First-principles data

| crystal | symmetry | method | spin magnetisation [T] | expt. |
|---|---|---|---|---|
| C4 Fe1 La3 | C2/m, #12 | r²SCAN + spin-orbit coupling | 0.06 | - |
| Fe8 Hf3 Mg1 | R3m, #160 | r²SCAN + spin-orbit coupling | 1.01 | - |
| Cu1 Mn1 Zr6 | I4/mmm, #139 | r²SCAN + spin-orbit coupling | 0.16 | - |
| Al2 Co1 Ni9 | P1̄, #2 | r²SCAN + spin-orbit coupling | 0.51 | - |
| As2 Ni6 Sr1 | P4/mmm, #123 | r²SCAN + spin-orbit coupling | 0.17 | - |
| Ag1 Cl6 Cu2 | P1̄, #2 | r²SCAN + spin-orbit coupling | 0.18 | - |
| Cr1 Fe4 Pt1 | F4̄3m, #216 | r²SCAN + spin-orbit coupling | 1.09 | - |
| Fe4 Pd2 Rh3 | C2/m, #12 | r²SCAN + spin-orbit coupling | 1.55 | - |
| Ga1 Ni2 Pt6 | P4₂/mnm, #136 | r²SCAN + spin-orbit coupling | 0.23 | - |
| HfCo4Ge2 | P42/mnm | r²SCAN + spin-orbit coupling | 0.79 | - |
| tetragonal Mn₃Ge | I4/mmm, #139 | r²SCAN + spin-orbit coupling | 0.27 | saturation magnetisation = 0.09 T (D0_22, 298 K) |
| Cu1 Ni8 Pt2 | C2/m, #12 | r²SCAN + spin-orbit coupling | 0.60 | - |